At the r2SCAN + SOC level, holes in CuScTe2 [C2/m] (remark: The undoped crystal's own electrons and holes change the coefficient by 10 μV/K or more up to 10¹⁸ per cm³ at 300 K, up to 10¹⁹ at 600 K and up to 10²⁰ at 900 K, and the second set's often at heavier doping and lower temperature too. Those values hang on the gap, and on giving electrons and holes the same relaxation time. r2SCAN usually makes a gap too narrow. HSE06 gives these bands a gap of 0.48 eV) shows a Seebeck coefficient at 300 K and a carrier concentration of 1e+18 cm⁻³ of 130 μV K⁻¹, a Seebeck coefficient at 300 K and a carrier concentration of 1e+19 cm⁻³ of 178 μV K⁻¹ and a Seebeck coefficient at 300 K and a carrier concentration of 1e+20 cm⁻³ of 75 μV K⁻¹. According to r2SCAN + SOC, holes in SrB2S4 [R-3] has a Seebeck coefficient at 300 K and a carrier concentration of 1e+18 cm⁻³ of 732 μV K⁻¹, a Seebeck coefficient at 300 K and a carrier concentration of 1e+19 cm⁻³ of 533 μV K⁻¹, a Seebeck coefficient at 300 K and a carrier concentration of 1e+20 cm⁻³ of 336 μV K⁻¹ and a Seebeck coefficient at 300 K and a carrier concentration of 1e+21 cm⁻³ of 145 μV K⁻¹. At the r2SCAN + SOC level, mobile electrons in rhombohedral Ca<sub>3</sub>SeO<sub>6</sub> [R-3] shows a Seebeck coefficient at 300 K and a carrier concentration of 1e+18 cm⁻³ of -462 μV K⁻¹, a Seebeck coefficient at 300 K and a carrier concentration of 1e+19 cm⁻³ of -268 μV K⁻¹, a Seebeck coefficient at 300 K and a carrier concentration of 1e+20 cm⁻³ of -104 μV K⁻¹ and a Seebeck coefficient at 300 K and a carrier concentration of 1e+21 cm⁻³ of -28 μV K⁻¹. According to HSE06 + SOC, mobile electrons in tetragonal ZrBaN<sub>2</sub> [P4/nmm] has a Seebeck coefficient at 300 K and a carrier concentration of 1e+18 cm⁻³ of -458 μV K⁻¹, a Seebeck coefficient at 300 K and a carrier concentration of 1e+19 cm⁻³ of -260 μV K⁻¹ and a Seebeck coefficient at 300 K and a carrier concentration of 1e+20 cm⁻³ of -75 μV K⁻¹. At the r2SCAN + SOC level, mobile electrons in triclinic SrBa<sub>3</sub>Si<sub>8</sub>O<sub>8</sub>N<sub>8</sub> [P1] shows a Seebeck coefficient at 300 K and a carrier concentration of 1e+18 cm⁻³ of -522 μV K⁻¹, a Seebeck coefficient at 300 K and a carrier concentration of 1e+19 cm⁻³ of -324 μV K⁻¹, a Seebeck coefficient at 300 K and a carrier concentration of 1e+20 cm⁻³ of -129 μV K⁻¹ and a Seebeck coefficient at 300 K and a carrier concentration of 1e+21 cm⁻³ of -15 μV K⁻¹. According to HSE06 + SOC, mobile electrons in tetragonal YB<sub>2</sub>C<sub>2</sub> [P4/mbm] has a Seebeck coefficient at 300 K and a carrier concentration of 1e+18 cm⁻³ of -4 μV K⁻¹, a Seebeck coefficient at 300 K and a carrier concentration of 1e+19 cm⁻³ of -4 μV K⁻¹, a Seebeck coefficient at 300 K and a carrier concentration of 1e+20 cm⁻³ of -4 μV K⁻¹ and a Seebeck coefficient at 300 K and a carrier concentration of 1e+21 cm⁻³ of -4 μV K⁻¹. According to r2SCAN + SOC, mobile holes (h⁺) in monoclinic ZrHf<sub>2</sub>Mg<sub>3</sub>N<sub>6</sub> [C2/m] has a Seebeck coefficient at 300 K and a carrier concentration of 1e+18 cm⁻³ of 566 μV K⁻¹, a Seebeck coefficient at 300 K and a carrier concentration of 1e+19 cm⁻³ of 375 μV K⁻¹, a Seebeck coefficient at 300 K and a carrier concentration of 1e+20 cm⁻³ of 215 μV K⁻¹ and a Seebeck coefficient at 300 K and a carrier concentration of 1e+21 cm⁻³ of 81 μV K⁻¹. According to HSE06 + SOC, holes in BaPtO2 [Cmcm] has a Seebeck coefficient at 300 K and a carrier concentration of 1e+18 cm⁻³ of 702 μV K⁻¹, a Seebeck coefficient at 300 K and a carrier concentration of 1e+19 cm⁻³ of 504 μV K⁻¹, a Seebeck coefficient at 300 K and a carrier concentration of 1e+20 cm⁻³ of 306 μV K⁻¹ and a Seebeck coefficient at 300 K and a carrier concentration of 1e+21 cm⁻³ of 106 μV K⁻¹.